Simulation summary

r2SCAN meta-GGA run on La2Ir5Cu5 in Pmmm finished: CIELAB lightness L* = 82, CIELAB red-green coordinate a* = 0.00, b* = 6, CIELAB chroma C* = 6
r2SCAN meta-GGA run on LuCu6O8Br in Fm-3m finished: CIELAB lightness L* = 59, CIELAB red-green coordinate a* = 1, b* = -1, CIELAB chroma C* = 1